PBEsol predicts that tetragonal La₂Fe₂O₃S₂ (space group I4/mmm, tetragonal) has a net magnetization of 0.74 μ_B/atom.
r²SCAN predicts that tetragonal ScMgZrPd (space group P4mm, tetragonal) has a bare plasma frequency ωpl of 3.62 eV, a square root of the mean-square Fermi velocity of 3.22 ×10⁵ m/s, a ρ0 × λ of 13.9 ×10⁻¹⁶ Ω m², a smallest intraband plasma frequency of 3.51 eV, a largest principal plasma frequency of 3.83 eV and a resistivity × MFP along the best axis of 12.4 ×10⁻¹⁶ Ω m².